O6Rb2TeTi in R3
functional: r2SCANh
volume of the unit cell (hexagonal axes, Z = 3): 473.7 Å³
volume per atom: 15.79 Å³

InMg3 in P63/mmc
functional: PET-OMAD-S (machine-learned potential)
volume of the unit cell (Z = 2): 175.9 Å³
volume per atom: 21.98 Å³

PtCu in I41/amd
functional: MEAM (force field)
conventional cell volume (Z = 4): 108.7 Å³

Ba2Nb2O7 in C2/m
functional: MACE-MPA-0 (machine-learned potential)
unit-cell volume (Z = 2): 466.2 Å³
volume per atom: 21.19 Å³

ordered In0.5Ga0.5Se in Pmn21
functional: DFT-PBEsol
cell volume V (8 atoms): 189.7 Å³

GaMgSbTe in Pmm2
functional: r2SCAN+rVV10
unit-cell volume (Z = 5): 616.8 Å³
volume per atom: 30.84 Å³

Ba2LaTaO6 in Fm-3m
functional: PET-OMAD-S+D3(BJ) (machine-learned potential)
unit-cell volume (40 atoms): 644.0 Å³

H2Zn in P42/mnm
functional: DFT-PBEsol
volume of the conventional unit cell: 50.22 Å³
number of atoms in the cell: 6

Ir2LaTi2 in I4/mmm
functional: DFT-r2SCAN
unit cell volume: 200.4 Å³
number of atoms in the cell: 10

CaCuGaLa in F-43m
functional: DFT-HSE06
cell volume V (16 atoms): 402.2 Å³

O12Sc2W3 in R-3c
functional: DFT-r2SCAN
unit-cell volume (hexagonal axes): 1969 Å³
number of atoms in the cell: 102

CuO6ScSn2 in R3
functional: DFT-PBE
cell volume (hexagonal axes): 375.9 Å³
number of formula units Z: 3